DFT-PBE run on As2Ba2Ca (Ibam, orthorhombic) finished: conventional cell volume = 723.0 Å³, number of atoms in the cell = 20, volume per atom = 36.15 Å³
MACE-MPA-0 (machine-learned potential) run on Hf3PtSi4 (Pm) finished: conventional cell volume (Z = 1) = 134.4 Å³
r2SCAN+rVV10 run on Li2Rh3Sn (P-3m1, trigonal) finished: conventional cell volume (6 atoms) = 82.50 Å³
DFT (LDA) run on GaIn2N5Sc2 (C2/m, monoclinic) finished: conventional cell volume = 221.9 Å³, number of formula units Z = 2
hybrid DFT (HSE06) run on MnPt8 (I4/mmm, tetragonal) (remark: doubtful) finished: conventional cell volume (Z = 2) = 272.2 Å³
DFT-PBEsol run on tungsten trioxide (WO3) (Cmcm, orthorhombic) finished: conventional cell volume = 222.7 Å³, number of formula units Z = 4, volume per atom = 13.92 Å³
DFT (LDA) run on AgZn5 (P-62m, hexagonal) finished: conventional cell volume (6 atoms) = 83.03 Å³, volume per atom = 13.84 Å³
r2SCAN+U run on O3TiV (R-3, rhombohedral) finished: conventional cell volume (hexagonal axes) = 314.7 Å³, number of formula units Z = 6
SevenNet-l3i5+D3(BJ) (machine-learned potential) run on B2Ba2CaSe6 (C2/m, monoclinic) finished: conventional cell volume = 595.4 Å³, number of formula units Z = 2
r2SCAN+rVV10 run on K2SrNpCl8 (P2/m) finished: conventional cell volume = 337.9 Å³, number of atoms in the cell = 12
DFT (r2SCAN) run on NbWAl2Rh2 (Imm2) finished: conventional cell volume (12 atoms) = 177.2 Å³
DFT (r2SCAN) run on GdMgPt2 (Fm-3m) finished: conventional cell volume = 305.3 Å³, number of formula units Z = 4, volume per atom = 19.08 Å³
DFT (LDA) run on PbSSeSn (P2/m, monoclinic) finished: conventional cell volume = 200.5 Å³, number of formula units Z = 2
DFT (r2SCAN) run on CaH8La2 (Immm, orthorhombic) finished: conventional cell volume (22 atoms) = 255.0 Å³
r2SCAN+rVV10 run on CsLi2PSe4 (I-42m, tetragonal) finished: conventional cell volume = 434.6 Å³, number of atoms in the cell = 16, volume per atom = 27.16 Å³
DFT (r2SCAN) run on CrFeO6Te (P42nm, tetragonal) finished: conventional cell volume (18 atoms) = 190.4 Å³
DFT (r2SCAN) run on AgBaIn4Pd2 (R-3m, rhombohedral) finished: conventional cell volume (hexagonal axes) = 579.4 Å³, number of formula units Z = 3, volume per atom = 24.14 Å³
DFT-PBE run on Co2CTe (Pmn21) finished: conventional cell volume = 108.0 Å³, number of formula units Z = 2
DFT-PBEsol run on KS (Immm) (remark: doubtful: it relaxed to a cell whose proportions differ from the given one's by over 8%) finished: conventional cell volume = 254.3 Å³, number of atoms in the cell = 8
DFT-PBEsol run on STeZn2 (R3m, rhombohedral) finished: conventional cell volume (hexagonal axes) = 281.6 Å³, number of formula units Z = 3, volume per atom = 23.47 Å³
r2SCAN+D4 run on Sb4SeS2 (R-3m) finished: conventional cell volume (hexagonal axes, Z = 3) = 572.0 Å³
DFT-PBE run on O7STe2 (Pmn21, orthorhombic) finished: conventional cell volume (20 atoms) = 313.2 Å³
PET-OMat-S+D3(BJ) (machine-learned potential) run on NiO4Te (Imma, orthorhombic) (remark: not the ground state) finished: conventional cell volume (24 atoms) = 317.4 Å³, volume per atom = 13.22 Å³
DFT (r2SCAN) run on AuMg4Sc5 (P4/mmm, tetragonal) finished: conventional cell volume (Z = 1) = 223.0 Å³